| Formula | Symmetry | System | Theory | Remark | Result |
|---|---|---|---|---|---|
| Ba3Ca4H12BrCl | P-6 | Na on Ca's site | r2SCAN, against HSE06's band edges | - | defect's donor level, below the conduction-band bottom 1.95 eV; defect's acceptor level, above the valence-band top 2.15 eV; defect's deepest level, from the nearer band edge 1.95 eV |
| BiTaO4 | P-1 | interstitial Ag | r2SCAN, against HSE06's band edges | - | defect's donor level, below the conduction-band bottom 0.79 eV; defect's acceptor level, above the valence-band top 3.38 eV; defect's deepest level, from the nearer band edge 0.79 eV |
| BiLaO3 | R3c | Ni interstitial defect (Ni_i) | r2SCAN, against HSE06's band edges | - | defect's donor level, below the conduction-band bottom 2.10 eV; defect's acceptor level, above the valence-band top 2.97 eV; defect's deepest level, from the nearer band edge 2.10 eV |
| Be2Zn2HgS5 | C2 | P substituting for S (PS) | r2SCAN+rVV10, against HSE06's band edges | - | defect's donor level, below the conduction-band bottom 2.65 eV; defect's acceptor level, above the valence-band top 1.03 eV; defect's deepest level, from the nearer band edge 1.03 eV; peak energy of the acceptor's emission 2.05 eV; defect's classical barrier to capture 3.66 eV |
| BeHg4Se5 | I-4 | Al interstitial defect (Al_i) | a hydrogen-like model (on r2SCAN+rVV10's band mass) | a hydrogen-like estimate | defect's donor level, below the conduction-band bottom 0.00 eV; defect's deepest level, from the nearer band edge 0.02 eV |